Calculated properties

Within r2SCAN, BaAl₂P₂ (P2₁/c) is found to have a mean on site force constant (Ba) of 58 N/m, a mean on site force constant (Al) of 139 N/m and a mean on site force constant (P) of 133 N/m. Within r2SCAN, AlV₃O₉ (C2/c) is found to have a mean on site force constant (Al) of 255 N/m, a mean on site force constant (V) of 793 N/m and a mean on site force constant (O) of 276 N/m. Within r2SCAN, Sc₃AlO₆ (Cmc2₁) is found to have a mean on site force constant (Sc) of 245 N/m, a mean on site force constant (Al) of 458 N/m and a mean on site force constant (O) of 226 N/m. Nd₃CuGeS₇ (P6₃) was studied in r2SCAN, where its mean on site force constant (Nd) equals 119 N/m, its mean on site force constant (Cu) equals 99 N/m, its mean on site force constant (Ge) equals 270 N/m and its mean on site force constant (S) equals 128 N/m. Within r2SCAN, ZrNbO₄F (P222₁) is found to have a mean on site force constant (Zr) of 351 N/m, a mean on site force constant (Nb) of 563 N/m, a mean on site force constant (O) of 231 N/m and a mean on site force constant (F) of 119 N/m. Within r2SCAN, CoGa₃ (P4₂/mnm) is found to have a mean on site force constant (Co) of 203 N/m and a mean on site force constant (Ga) of 108 N/m. Within r2SCAN, Yb3P6O6N8 (P-3) is found to have a mean on site force constant (Yb) of 60 N/m, a mean on site force constant (P) of 859 N/m, a mean on site force constant (O) of 317 N/m and a mean on site force constant (N) of 481 N/m. SrCo₂Al₉ (P6/mmm) was studied in r2SCAN, where its mean on site force constant (Sr) equals 43 N/m, its mean on site force constant (Co) equals 232 N/m and its mean on site force constant (Al) equals 127 N/m.